r²SCAN+rVV10 with HSE06 band edges predicts that a substitutional W impurity at the Ta site in Ta6O13(TeO3)2 (P6_3/m, No. 176) has an unpaired electron number in the q = +1 state of 0.00, an unpaired electron number in the q = 0 state of 1 and an unpaired electron number in the q = -1 state of 2.
r²SCAN+rVV10 with HSE06 band edges gives an Ag-on-Ga antisite in AgGaSiSe4 (I-4, No. 82) (remark: further charges may be stable) an unpaired electron number in the q = -1 state of 1 and an unpaired electron number in the q = -2 state of 0.00.
r²SCAN with HSE06 band edges predicts that a substitutional Sb impurity at the Ge site in Be2SnGeP4 (I-4, No. 82) (remark: further charges may be stable) has an unpaired electron number in the q = +1 state of 0.00 and an unpaired electron number in the q = 0 state of 1.
r²SCAN with HSE06 band edges predicts that a substitutional C impurity at the O site in wurtzite beryllia (P6_3mc, No. 186) has an unpaired electron number in the q = -2 state of 0.00.
r²SCAN with HSE06 band edges predicts that a missing Al atom in titanite-type CaAlTaO5 has an unpaired electron number in the q = -2 state of 1 and an unpaired electron number in the q = -3 state of 0.00.
r²SCAN with HSE06 band edges gives a substitutional Li impurity at the Be site in ZnBeSi2N4 (I-4, No. 82) (remark: further charges may be stable) an unpaired electron number in the q = 0 state of 1 and an unpaired electron number in the q = -1 state of 0.00.
r²SCAN with HSE06 band edges predicts that a missing Na atom in NaW2O5(AsO4) (P2_12_12_1, No. 19) has an unpaired electron number in the q = +1 state of 0.00, an unpaired electron number in the q = 0 state of 1 and an unpaired electron number in the q = -1 state of 0.00.
r²SCAN with HSE06 band edges gives a missing Sn atom in rutile stannic oxide (P4_2/mnm, No. 136) an unpaired electron number in the q = +3 state of 1, an unpaired electron number in the q = +1 state of 1, an unpaired electron number in the q = 0 state of 0.00, an unpaired electron number in the q = -3 state of 1 and an unpaired electron number in the q = -4 state of 0.00.